Calculated properties

Calculations on B2 RhZr with PET-MAD-S 1.6 (machine-learned potential) yield a conventional cell volume (2 atoms) of 35.90 Å³ and a volume per atom of 17.95 Å³.
Calculations on MnY₂DyC₇ (Cmcm, No. 63) with PBE yield a conventional cell volume (44 atoms) of 526.7 Å³ and a volume per atom of 11.97 Å³.
Calculations on Zn₁₂Mg₃GeTe₁₆ (I4̄m2, No. 119) with HSEsol yield a conventional cell volume (Z = 2) of 1882 Å³.
With PET-OMAD-S (machine-learned potential), we obtain for Al₂InAs₂P (Cm, No. 8) a conventional cell volume of 284.2 Å³ and a number of formula units Z of 2.
Calculations on GdVO₄ (gadolinium vanadate) (P4/nbm, No. 125) with r²SCANh yield a conventional cell volume of 144.3 Å³ and a number of formula units Z of 2.
Calculations on SnMnCu₂O₄ (I4̄2m, No. 121) with PBE yield a conventional cell volume of 216.3 Å³ and a number of formula units Z of 2.
With r2SCAN, we obtain for Bi₂Sr₂Te₅ (P3̄m1, No. 164) a conventional cell volume (Z = 1) of 333.4 Å³.
Calculations on Zn₂Mg₂Se₃Te (P3m1, No. 156) with r2SCAN yield a conventional cell volume of 208.1 Å³ and a number of formula units Z of 1.
With vdW-DF-cx, we obtain for NiB₃₆N₃₆ (C2/m, No. 12) a conventional cell volume (Z = 2) of 1317 Å³.
With r2SCAN, we obtain for AuBaF₄ (I4/mcm, No. 140) a conventional cell volume (Z = 4) of 434.9 Å³.
Calculations on Zn₂CuPdEu₄ (P6̄m2, No. 187) with rVV10 yield a conventional cell volume of 229.3 Å³ and a number of formula units Z of 1.
Calculations on BiZnTi (I4/mmm, No. 139) with HSE06 yield a conventional cell volume of 244.3 Å³ and a number of formula units Z of 4.